DFT (r2SCAN) run on full-Heusler Fe2NbAl (Fm-3m) finished: nearest neighbours (Fe–Al) = 2.54 Å, nearest neighbours (Fe–Nb) = 2.54 Å
DFT (r2SCAN) run on intermetallic NbNiZn (P-62m, No. 189) finished: nearest neighbours (Ni–Zn) = 2.49 Å, nearest neighbours (Nb–Ni) = 2.65 Å
r2SCAN+U+rVV10 run on tin vanadium bromide Sn2VBr6 (P2_1/c, No. 14) finished: nearest neighbours (V–Br) = 2.63 Å, nearest neighbours (Sn–Br) = 2.76 Å
DFT (r2SCAN) run on CeAg3F8 (R-3m) finished: nearest neighbours (Ce–F) = 2.25 Å, nearest neighbours (Ag–F) = 2.29 Å
DFT (r2SCAN) run on Sc5Mg2Pd2Ga (P4/mbm) finished: nearest neighbours (Sc–Pd) = 2.67 Å, nearest neighbours (Sc–Ga) = 2.87 Å, nearest neighbours (Mg–Pd) = 3.09 Å
r2SCAN+rVV10 run on C15H16Cl2N2Pd (P-1) finished: nearest neighbours (N–H) = 1.02 Å, nearest neighbours (H–C) = 1.08 Å, nearest neighbours (N–C) = 1.35 Å, nearest neighbours (C–C) = 1.37 Å, nearest neighbours (N–Pd) = 2.04 Å, nearest neighbours (Pd–Cl) = 2.30 Å
DFT (r2SCAN) run on gallium tin germanide GaSn2Ge (I-42d, No. 122) finished: nearest neighbours (Ga–Sn) = 2.66 Å, nearest neighbours (Sn–Ge) = 2.66 Å
r2SCAN+rVV10 run on rubidium lanthanum scandium selenide Rb2LaScSe4 (P2/m, No. 10) finished: nearest neighbours (Sc–Se) = 2.76 Å, nearest neighbours (La–Se) = 2.98 Å, nearest neighbours (Rb–Se) = 3.34 Å
DFT (r2SCAN) run on intermetallic HfZr3Mn8 (R3m, No. 160) finished: nearest neighbours (Mn–Mn) = 2.57 Å, nearest neighbours (Hf–Mn) = 3.02 Å, nearest neighbours (Zr–Mn) = 3.03 Å
r2SCAN+rVV10 run on europium tin iodide EuSn2I6 (R-3m, No. 166) finished: nearest neighbours (Sn–I) = 3.19 Å, nearest neighbours (Eu–I) = 3.22 Å
DFT (r2SCAN) run on calcium ruthenium boride CaRuB4 (Pbam, No. 55) finished: nearest neighbours (B–B) = 1.72 Å, nearest neighbours (Ru–B) = 2.28 Å, nearest neighbours (Ca–B) = 2.63 Å
r2SCAN+rVV10 run on Fr4As2S5 (Cm, No. 8) finished: nearest neighbours (As–S) = 2.22 Å, nearest neighbours (Fr–S) = 3.42 Å
DFT (r2SCAN) run on PdK2Cl4F2 (I4/mmm, No. 139) finished: nearest neighbours (Pd–F) = 1.94 Å, nearest neighbours (Pd–Cl) = 2.31 Å, nearest neighbours (K–Cl) = 3.30 Å
DFT (r2SCAN) run on intermetallic ScZrRuRh (F-43m, No. 216) finished: nearest neighbours (Sc–Rh) = 2.80 Å, nearest neighbours (Sc–Ru) = 2.80 Å, nearest neighbours (Zr–Ru) = 2.80 Å
DFT (r2SCAN) run on LiCa4F10 (C2/m) finished: nearest neighbours (F–F) = 1.92 Å, nearest neighbours (Li–F) = 1.93 Å, nearest neighbours (Ca–F) = 2.35 Å
r2SCAN+U run on Sr4CoRe2O12 (R-3m) finished: nearest neighbours (Re–O) = 1.83 Å, nearest neighbours (Co–O) = 2.05 Å, nearest neighbours (Sr–O) = 2.66 Å
r2SCAN+rVV10 run on SrScBi2 (R-3m) finished: nearest neighbours (Sc–Bi) = 3.02 Å, nearest neighbours (Sr–Bi) = 3.37 Å
DFT (r2SCAN) run on BaRh6Bi4 (P-6m2) finished: nearest neighbours (Rh–Bi) = 2.70 Å, nearest neighbours (Ba–Bi) = 3.36 Å
DFT (r2SCAN) run on intermetallic PdBi (P2_1/c, No. 14) finished: nearest neighbours (Pd–Bi) = 2.85 Å, nearest neighbours (Pd–Pd) = 2.88 Å
r2SCAN+U run on potassium radium nickel fluoride KRa2Ni2F9 (R3m, No. 160) finished: nearest neighbours (Ni–F) = 1.95 Å, nearest neighbours (Ra–F) = 2.74 Å, nearest neighbours (K–F) = 2.82 Å
DFT (r2SCAN) run on Zr2Pd9Ag (P4/mmm) finished: nearest neighbours (Zr–Pd) = 2.75 Å, nearest neighbours (Pd–Pd) = 2.80 Å, nearest neighbours (Pd–Ag) = 2.82 Å
r2SCAN+rVV10 run on sodium cerium chloride Na3CeCl7 (Cm, No. 8) finished: nearest neighbours (Ce–Cl) = 2.63 Å, nearest neighbours (Na–Cl) = 2.70 Å
DFT (r2SCAN) run on intermetallic La2Ni3AuGa4 (P-4m2, No. 115) finished: nearest neighbours (Ni–Ga) = 2.40 Å, nearest neighbours (Au–Ga) = 2.54 Å, nearest neighbours (La–Ga) = 3.24 Å